Computed values

[r2SCAN] Y4P2S (R-3m, rhombohedral), (01-18) facet: E_vac − EF = 2.94 eV
[r2SCAN] MoRu2Ni (Imm2, orthorhombic), (100) facet, 4.1 Å film: E_vac − EF = 4.30 eV
[r2SCAN] Y3Ni2RuAl3 (P-62m, hexagonal), (10-10) facet, no spin: E_vac − EF = 2.97 eV
[r2SCAN] Nb3Mo2Ge3C (P63/mcm, hexagonal), (11-20) facet: E_vac − EF = 4.48 eV
[HSE06] RuPt3 (P4/mmm, tetragonal), (110) facet, 5.8 Å film: E_vac − EF = 5.48 eV
[r2SCAN] hexagonal tungsten monocarbide (P-6m2, hexagonal), (10-11) facet, terminated by C over W: E_vac − EF = 4.45 eV; vs experiment: WC (P-6m2): work function = 4.3 eV
[r2SCAN] LaAgSb2 (P4/nmm, tetragonal), (101) facet: E_vac − EF = 4.45 eV
[r2SCAN] Mn8N (I4/mmm, tetragonal), (101) facet, terminated by 3 Mn over Mn: E_vac − EF = 4.31 eV
[r2SCAN] ZrAuIn (F-43m), (110) surface, 15.9 Å film: E_vac − EF = 4.11 eV
[r2SCAN] Ba4CaB3N6 (Im-3m, cubic), (211) facet, terminated by 2 N (out of 3 N) over Ba2B2: E_vac − EF = 1.80 eV
[r2SCAN+D3(BJ)-ATM] K2AlF6 (P-3m1, trigonal), (10-10) facet, 9.7 Å film: E_vac − EF = 7.74 eV
[r2SCAN+rVV10] La4PTe2S (P2/m, monoclinic), (001) facet, terminated by a half layer of Te over 2 La: E_vac − EF = 4.56 eV
[r2SCAN] BaPt (P63/mmc, hexagonal), (21-30) facet: E_vac − EF = 2.24 eV
[r2SCAN] ScNi4P3 (Pnma, orthorhombic), (001) facet: E_vac − EF = 4.73 eV
[r2SCAN] Ni2PdP (I-4, tetragonal), (110) facet, no spin: E_vac − EF = 4.79 eV
[r2SCAN] dimolybdenum trioxide (R-3c, rhombohedral), (01-12) facet: E_vac − EF = 3.94 eV